Calculated properties

[HSE06] hexagonal CoAuS2 (space group P63/mmc, No. 194): theoretical band-gap energy = 1.27 eV
[r2SCAN+rVV10] monoclinic Sr3Th2ZrP6 (space group C2/m, No. 12): theoretical band-gap energy = 0.32 eV
[M06-2X] AlBNP (space group P3m1), at 15 GPa: theoretical band-gap energy = 4.05 eV
[r²SCAN] rhombohedral Al7P2AsSb4 (space group R3m, No. 160), on the lattice of Ga7P2AsSb4: theoretical band-gap energy = 0.79 eV
[r²SCAN] tetragonal CoRh3Zn2 (space group P4/mmm, No. 123): theoretical band-gap energy = 0.00 eV
[HSE06] rhombohedral Li2ZrCl6 (space group R-3, No. 148): theoretical band-gap energy = 4.83 eV
[r2SCAN+rVV10] monoclinic Cs3Bi2PuTe6 (space group C2/m, No. 12): theoretical band-gap energy = 1.00 eV
[MS0] tetragonal AgIn6Bi (space group P4/mmm, No. 123): theoretical band-gap energy = 0.00 eV
[HSE06] trigonal KInBr3 (space group P-3, No. 147): theoretical band-gap energy = 3.32 eV
[HISS] orthorhombic Na2Ge4O9 (space group Pca21, No. 29): theoretical band-gap energy = 5.74 eV
[PBEsol] orthorhombic V2Al5Ge5 (space group Cmcm, No. 63): theoretical band-gap energy = 0.00 eV
[LDA] tetragonal Ga2AlAs3 (space group I-4m2, No. 119), +2.4% biaxial strain in the (001) plane: theoretical band-gap energy = 0.53 eV
[HSE06] trigonal Tl2Pt3SnS6 (space group P-3m1, No. 164): theoretical band-gap energy = 1.79 eV
[r²SCAN] rhombohedral BaPtH6 (space group R-3m, No. 166): theoretical band-gap energy = 3.36 eV
[r²SCAN] orthorhombic Pd4SiAs (space group Pnma, No. 62): theoretical band-gap energy = 0.00 eV
[HSE12s] tetragonal TaVRu2 (space group P4/mmm, No. 123), on the lattice of ZrVRu2: theoretical band-gap energy = 0.00 eV
[r²SCAN] tetragonal La2Cu4Zn3Ga (space group P-4m2, No. 115): theoretical band-gap energy = 0.00 eV
[PBEsol+D3(BJ)] MgHgS2 (space group Pmc21): theoretical band-gap energy = 1.19 eV
[r²SCAN] FeAl5 (space group Pmma): theoretical band-gap energy = 0.00 eV
[WC] monoclinic MnF3 (space group C2/c, No. 15), spins parallel: theoretical band-gap energy = 0.00 eV
[HSE06] monoclinic K3BS3 (space group P21/c, No. 14): theoretical band-gap energy = 3.78 eV
[WC] orthorhombic ordered Cd0.75Hg0.25Se0.75S0.25 (space group Amm2, No. 38): theoretical band-gap energy = 0.26 eV
[HSE06] MoAl (space group Fd-3m), (110) surface, 6.5 Å film: theoretical band-gap energy = 0.00 eV
[r2SCAN+rVV10] rhombohedral AlAsO3 (space group R-3, No. 148): theoretical band-gap energy = 4.22 eV